First-principles data

When orthorhombic Cs<sub>2</sub>Ba<sub>3</sub>(P<sub>2</sub>O<sub>7</sub>)<sub>2</sub> [P2<sub>1</sub>2<sub>1</sub>2<sub>1</sub>] is calculated with revPBE, the calculated least direct gap is 4.76 eV.

When orthorhombic In<sub>5</sub>AsP<sub>4</sub> [Cmc2<sub>1</sub>] is calculated with HSE06, the calculated least direct gap is 1.27 eV.

We ran HSE06 on triclinic GeSbF<sub>5</sub> [P1] and found that its calculated least direct gap is 5.62 eV, its calculated band gap with spin-orbit coupling is 5.49 eV and its calculated least direct gap with spin-orbit coupling is 5.54 eV.

When CaSeO4 [P21/c] is calculated with HSE06, the calculated least direct gap is 6.16 eV and the calculated band gap with spin-orbit coupling is 6.02 eV.